Crystal, Symmetry, Functional, Remark, Result
La5Sb3, P63/mcm, DFT (PBE), -, unit-cell volume (Z = 2) 529.6 Å³
ZrSi2N4, I-42d, DFT (PBE), -, cell volume V 300.4 Å³; number of formula units Z 4; volume per atom 10.73 Å³
WReS2Se2, P-6m2, r2SCAN+D3(BJ), -, unit-cell volume 117.1 Å³; number of atoms in the cell 6
Tb2PtAl4Ge2, I4/mmm, DFT (r2SCAN), -, unit cell volume (18 atoms) 346.1 Å³
C8H7ClO2Ru, P-1, PET-MAD-S 1.6+D3(BJ) (machine-learned potential), -, conventional cell volume (Z = 2) 436.3 Å³
ordered Ba2Mg1.5Zn0.5Al, Cm, PET-OMat-S (machine-learned potential), -, unit-cell volume (20 atoms) 687.7 Å³
ScMoN3, Pmc21, PET-OMat-S+D3(BJ) (machine-learned potential), -, unit cell volume 117.5 Å³; number of atoms in the cell 10
CsCuWS4, I-4, DFT (PBE), -, cell volume V (14 atoms) 409.8 Å³; volume per atom 29.27 Å³
Ti3SnC, Pm-3m, DFT-LDA, -, unit cell volume (5 atoms) 72.10 Å³
Cs2Rh3O6, C2/m, DFT (r2SCAN), -, unit cell volume 342.1 Å³; number of formula units Z 2
alpha-Ti, -, DFT (r2SCAN), -, cell volume 34.60 Å³; number of atoms in the cell 2; volume per atom 17.30 Å³
TlCa2Cl5, P21/c, optB88-vdW, -, unit-cell volume (32 atoms) 801.6 Å³
Nb2WSiGe, Pmc21, DFT (PBEsol), -, conventional cell volume 154.9 Å³; number of formula units Z 2
GePb3, P2/m, optB88-vdW, -, conventional cell volume 235.3 Å³; number of formula units Z 2
SrMoO4, C2/c, DFT (PBEsol), doubtful: it relaxed to a cell whose proportions differ from the given one's by over 8%, conventional cell volume 341.8 Å³; number of atoms in the cell 24
Bi2Sb2SSeTe4, Cm, optPBE-vdW, -, unit cell volume 655.9 Å³; number of formula units Z 2
Ti2MnRh2AuGa2, P-4m2, DFT (PBEsol), -, volume of the unit cell (Z = 1) 111.7 Å³; volume per atom 13.96 Å³
BaRh5As3, Cmcm, DFT (r2SCAN), -, unit cell volume (Z = 4) 640.8 Å³; volume per atom 17.80 Å³
CdGeTeO6, P-31c, MACE-MPA-0 (machine-learned potential), -, unit cell volume (18 atoms) 224.4 Å³
BaAgCl6, R-3m, DFT-LDA, -, "cell volume V (hexagonal axes, Z = 3) 572.3 Å³"
LiCaCuSiS4, P31, DFT (r2SCAN), -, unit cell volume 478.1 Å³; number of atoms in the cell 24
ordered Sn0.5Si0.5O2, P-421m, revTPSS, -, cell volume (12 atoms) 120.6 Å³
La3Cd2, I4/mmm, DFT (PBEsol), -, unit cell volume (Z = 2) 293.2 Å³
Sr2OI2, Ibam, MACE-MPA-0 (machine-learned potential), -, unit-cell volume 658.8 Å³; number of formula units Z 4